1. Y4Pt2In5 in P2/m: DFT (r2SCAN) C_abs/V of a small sphere in water (400–700 nm) 20 μm²/μm³, C_abs/V of a small sphere in water (700–1350 nm) 5.2 μm²/μm³
2. Ta2Ni3Rh3 in Pmmm: DFT (r2SCAN) C_abs/V of a small sphere in water (400–700 nm) 6.8 μm²/μm³, C_abs/V of a small sphere in water (700–1350 nm) 2.6 μm²/μm³
3. VCrCoGa in F-43m: DFT (r2SCAN) C_abs/V of a small sphere in water (400–700 nm) 7.7 μm²/μm³, C_abs/V of a small sphere in water (700–1350 nm) 3.2 μm²/μm³
4. Zr3Zn in Pm-3n: DFT (r2SCAN) C_abs/V of a small sphere in water (400–700 nm) 14 μm²/μm³, C_abs/V of a small sphere in water (700–1350 nm) 3.4 μm²/μm³
5. LaNiAuGa2 in P4/nmm: DFT (r2SCAN) C_abs/V of a small sphere in water (400–700 nm) 23 μm²/μm³, C_abs/V of a small sphere in water (700–1350 nm) 5.5 μm²/μm³
6. La3Ir8Sn in R3m: DFT (r2SCAN) C_abs/V of a small sphere in water (400–700 nm) 13 μm²/μm³, C_abs/V of a small sphere in water (700–1350 nm) 2.7 μm²/μm³
7. CaY3Te4 in Cmmm: r2SCAN+rVV10 C_abs/V of a small sphere in water (400–700 nm) 15 μm²/μm³, C_abs/V of a small sphere in water (700–1350 nm) 27 μm²/μm³
8. GaAl2 in Pnma: DFT (r2SCAN) C_abs/V of a small sphere in water (400–700 nm) 2.1 μm²/μm³, C_abs/V of a small sphere in water (700–1350 nm) 0.77 μm²/μm³
9. orthorhombic CaNbO3: DFT (r2SCAN) C_abs/V of a small sphere in water (400–700 nm) 7.1 μm²/μm³, C_abs/V of a small sphere in water (700–1350 nm) 45 μm²/μm³
10. Nb2NiP in P21/m: DFT (r2SCAN) C_abs/V of a small sphere in water (400–700 nm) 11 μm²/μm³, C_abs/V of a small sphere in water (700–1350 nm) 4.0 μm²/μm³
11. Ag5S2F2 in C2/m: DFT (r2SCAN) C_abs/V of a small sphere in water (400–700 nm) 7.8 μm²/μm³, C_abs/V of a small sphere in water (700–1350 nm) 14 μm²/μm³
12. Ta2Co3Au2 in R-3m: DFT (r2SCAN) C_abs/V of a small sphere in water (400–700 nm) 11 μm²/μm³, C_abs/V of a small sphere in water (700–1350 nm) 4.1 μm²/μm³